DFT (r2SCAN) run on Hf5In2 (C2/m) finished: ΔE_hull = 49 meV per atom, E_coh per atom = 5.38 eV atom⁻¹, DOS(EF) = 0.83 per eV per atom, band-structure Sommerfeld coefficient γ_band = 13.72 mJ/(mol K²), ρ = 12.09 g/cc, formation energy with SOC = -0.153 eV atom⁻¹
DFT (r2SCAN) run on FeCoSb4 (P2/m) finished: ΔE_hull = 94 meV per atom, E_coh per atom = 3.26 eV atom⁻¹, DOS(EF) = 0.20 per eV per atom, band-structure Sommerfeld coefficient γ_band = 2.88 mJ/(mol K²), ρ = 8.19 g/cc, formation energy with SOC = 0.002 eV atom⁻¹
DFT (r2SCAN) run on RbRa4O5 (C2/m) finished: ΔE_hull = 31 meV per atom, E_coh per atom = 4.30 eV atom⁻¹, DOS(EF) = 0.37 per eV per atom, band-structure Sommerfeld coefficient γ_band = 8.8 mJ/(mol K²), ρ = 7.65 g/cc, formation energy with SOC = -2.228 eV atom⁻¹
DFT (r2SCAN) run on YbGa4Ge2 (I4cm) finished: ΔE_hull = 91 meV per atom, E_coh per atom = 3.24 eV atom⁻¹, DOS(EF) = 0.39 per eV per atom, band-structure Sommerfeld coefficient γ_band = 6.51 mJ/(mol K²), ρ = 7.18 g/cc, formation energy with SOC = -0.218 eV atom⁻¹
DFT (r2SCAN) run on Sr2Au3InGa4 (P-4m2) finished: ΔE_hull = 9 meV per atom, E_coh per atom = 3.37 eV atom⁻¹, DOS(EF) = 0.39 per eV per atom, band-structure Sommerfeld coefficient γ_band = 9.2 mJ/(mol K²), ρ = 8.80 g/cc, formation energy with SOC = -0.625 eV atom⁻¹
DFT (r2SCAN) run on Sr3Cu2In4 (C2/m) finished: ΔE_hull = 66 meV per atom, E_coh per atom = 2.92 eV atom⁻¹, DOS(EF) = 0.47 per eV per atom, band-structure Sommerfeld coefficient γ_band = 10.08 mJ/(mol K²), ρ = 5.76 g/cc
DFT (r2SCAN) run on SrY(BO3)2 (C2/c) finished: ΔE_hull = 113 meV per atom, E_coh per atom = 6.47 eV atom⁻¹, DOS(EF) = 0.24 per eV per atom, band-structure Sommerfeld coefficient γ_band = 5.6 mJ/(mol K²), ρ = 3.86 g/cc
DFT (r2SCAN) run on Hf4BC2 (Cmcm) finished: ΔE_hull = 85 meV per atom, E_coh per atom = 7.50 eV atom⁻¹, DOS(EF) = 0.42 per eV per atom, band-structure Sommerfeld coefficient γ_band = 6.86 mJ/(mol K²), ρ = 12.45 g/cc, formation energy with SOC = -0.810 eV atom⁻¹
DFT (r2SCAN) run on DyCu4Al8 (I4/mmm) finished: ΔE_hull = 0.0 meV per atom, DOS(EF) = 0.25 per eV per atom, band-structure Sommerfeld coefficient γ_band = 7.7 mJ/(mol K²), ρ = 5.41 g/cc
DFT (r2SCAN) run on HfNbSnC (P63mc) finished: ΔE_hull = 18 meV per atom, E_coh per atom = 6.56 eV atom⁻¹, DOS(EF) = 0.57 per eV per atom, band-structure Sommerfeld coefficient γ_band = 5.32 mJ/(mol K²), ρ = 10.14 g/cc, formation energy with SOC = -0.649 eV atom⁻¹
DFT (r2SCAN) run on Sr3Ag3Au8 (Immm) finished: ΔE_hull = 21 meV per atom, E_coh per atom = 3.47 eV atom⁻¹, DOS(EF) = 0.27 per eV per atom, band-structure Sommerfeld coefficient γ_band = 9.0 mJ/(mol K²), ρ = 11.45 g/cc, formation energy with SOC = -0.511 eV atom⁻¹
DFT (r2SCAN) run on V2MoMn (P4/mmm) finished: ΔE_hull = 48 meV per atom, E_coh per atom = 4.68 eV atom⁻¹, DOS(EF) = 0.46 per eV per atom, band-structure Sommerfeld coefficient γ_band = 4.28 mJ/(mol K²), ρ = 7.55 g/cc
r2SCAN+rVV10 run on La2InTe (Cmcm) finished: ΔE_hull = 9 meV per atom, E_coh per atom = 4.65 eV atom⁻¹, DOS(EF) = 0.60 per eV per atom, band-structure Sommerfeld coefficient γ_band = 5.68 mJ/(mol K²), ρ = 6.48 g/cc, formation energy with SOC = -1.250 eV atom⁻¹
DFT (r2SCAN) run on Hf2NiPdCu2Al2 (P-4m2) finished: ΔE_hull = 21 meV per atom, E_coh per atom = 5.11 eV atom⁻¹, DOS(EF) = 0.37 per eV per atom, band-structure Sommerfeld coefficient γ_band = 6.96 mJ/(mol K²), ρ = 9.83 g/cc, formation energy with SOC = -0.555 eV atom⁻¹
r2SCAN+rVV10 run on Ca6Sb3O2 (I4/mmm) finished: ΔE_hull = 85 meV per atom, E_coh per atom = 4.40 eV atom⁻¹, DOS(EF) = 0.43 per eV per atom, band-structure Sommerfeld coefficient γ_band = 11.1 mJ/(mol K²), ρ = 3.86 g/cc, formation energy with SOC = -1.913 eV atom⁻¹
DFT (r2SCAN) run on YScRh2 (P4/mmm) finished: ΔE_hull = 45 meV per atom, E_coh per atom = 5.69 eV atom⁻¹, DOS(EF) = 0.35 per eV per atom, band-structure Sommerfeld coefficient γ_band = 3.28 mJ/(mol K²), ρ = 7.73 g/cc
DFT (r2SCAN) run on V3MoMn2 (P4/mmm) finished: ΔE_hull = 26 meV per atom, E_coh per atom = 4.52 eV atom⁻¹, DOS(EF) = 0.37 per eV per atom, band-structure Sommerfeld coefficient γ_band = 5.22 mJ/(mol K²), ρ = 7.25 g/cc
DFT (r2SCAN) run on WPt6Cu (P4/mmm) finished: ΔE_hull = 0.0 meV per atom, E_coh per atom = 6.02 eV atom⁻¹, DOS(EF) = 0.54 per eV per atom, band-structure Sommerfeld coefficient γ_band = 10.24 mJ/(mol K²), ρ = 19.84 g/cc, formation energy with SOC = -0.252 eV atom⁻¹
DFT (r2SCAN) run on Y6PN2S2 (C2/m) finished: ΔE_hull = 82 meV per atom, E_coh per atom = 5.79 eV atom⁻¹, DOS(EF) = 0.38 per eV per atom, band-structure Sommerfeld coefficient γ_band = 9.8 mJ/(mol K²), ρ = 4.92 g/cc
DFT (r2SCAN) run on Ni2Se3 (R-3c) finished: ΔE_hull = 53 meV per atom, E_coh per atom = 3.68 eV atom⁻¹, DOS(EF) = 0.49 per eV per atom, band-structure Sommerfeld coefficient γ_band = 5.80 mJ/(mol K²), ρ = 6.78 g/cc
r2SCAN+rVV10 run on Ba4MnSb4 (P42/nmc) finished: ΔE_hull = 101 meV per atom, E_coh per atom = 3.65 eV atom⁻¹, DOS(EF) = 0.49 per eV per atom, band-structure Sommerfeld coefficient γ_band = 10.44 mJ/(mol K²), ρ = 5.08 g/cc, formation energy with SOC = -1.044 eV atom⁻¹
DFT (r2SCAN) run on Ca3AuGa3 (C2/m) finished: ΔE_hull = 38 meV per atom, E_coh per atom = 3.22 eV atom⁻¹, DOS(EF) = 0.67 per eV per atom, band-structure Sommerfeld coefficient γ_band = 10.99 mJ/(mol K²), ρ = 5.18 g/cc, formation energy with SOC = -0.627 eV atom⁻¹
DFT (r2SCAN) run on ZrNiRhAu (Pmmm) finished: ΔE_hull = 21 meV per atom, E_coh per atom = 5.40 eV atom⁻¹, DOS(EF) = 0.15 per eV per atom, band-structure Sommerfeld coefficient γ_band = 1.40 mJ/(mol K²), ρ = 12.21 g/cc, formation energy with SOC = -0.623 eV atom⁻¹
r2SCAN+rVV10 run on Mg2In5Bi4 (P2/m) finished: ΔE_hull = 121 meV per atom, E_coh per atom = 2.45 eV atom⁻¹, DOS(EF) = 0.39 per eV per atom, band-structure Sommerfeld coefficient γ_band = 10.1 mJ/(mol K²), ρ = 7.86 g/cc, formation energy with SOC = 0.012 eV atom⁻¹
DFT (r2SCAN) run on Y3Rh2AuZn3 (P-62m) finished: ΔE_hull = 19 meV per atom, E_coh per atom = 4.19 eV atom⁻¹, DOS(EF) = 0.45 per eV per atom, band-structure Sommerfeld coefficient γ_band = 9.63 mJ/(mol K²), ρ = 8.25 g/cc, formation energy with SOC = -0.739 eV atom⁻¹
DFT (r2SCAN) run on La2Pd8Sb (Amm2) finished: ΔE_hull = 37 meV per atom, E_coh per atom = 4.64 eV atom⁻¹, DOS(EF) = 0.38 per eV per atom, band-structure Sommerfeld coefficient γ_band = 9.8 mJ/(mol K²), ρ = 9.53 g/cc, formation energy with SOC = -0.712 eV atom⁻¹
DFT (r2SCAN) run on LaTaAsO (P4/nmm) finished: ΔE_hull = 52 meV per atom, E_coh per atom = 6.46 eV atom⁻¹, DOS(EF) = 0.43 per eV per atom, band-structure Sommerfeld coefficient γ_band = 4.08 mJ/(mol K²), ρ = 8.76 g/cc, formation energy with SOC = -2.063 eV atom⁻¹
DFT (r2SCAN) run on FeCoZn2 (P4mm) finished: ΔE_hull = 81 meV per atom, E_coh per atom = 3.13 eV atom⁻¹, DOS(EF) = 0.27 per eV per atom, band-structure Sommerfeld coefficient γ_band = 2.56 mJ/(mol K²), ρ = 8.14 g/cc
DFT (r2SCAN) run on CaAg2In3 (Immm) finished: ΔE_hull = 53 meV per atom, E_coh per atom = 2.78 eV atom⁻¹, DOS(EF) = 0.40 per eV per atom, band-structure Sommerfeld coefficient γ_band = 5.64 mJ/(mol K²), ρ = 7.03 g/cc
DFT (r2SCAN) run on Mg3Cd (P63/mmc) finished: ΔE_hull = 0.0 meV per atom, E_coh per atom = 1.63 eV atom⁻¹, DOS(EF) = 0.28 per eV per atom, band-structure Sommerfeld coefficient γ_band = 2.64 mJ/(mol K²), ρ = 3.60 g/cc
DFT (r2SCAN) run on SrMgIrGe2 (I-4m2) finished: ΔE_hull = 103 meV per atom, E_coh per atom = 4.20 eV atom⁻¹, DOS(EF) = 0.62 per eV per atom, band-structure Sommerfeld coefficient γ_band = 7.35 mJ/(mol K²), ρ = 7.39 g/cc, formation energy with SOC = -0.517 eV atom⁻¹
DFT (r2SCAN) run on Pd3AuSn2Sb6 (R-3) finished: ΔE_hull = 45 meV per atom, E_coh per atom = 3.37 eV atom⁻¹, DOS(EF) = 0.53 per eV per atom, band-structure Sommerfeld coefficient γ_band = 14.9 mJ/(mol K²), ρ = 8.65 g/cc, formation energy with SOC = -0.244 eV atom⁻¹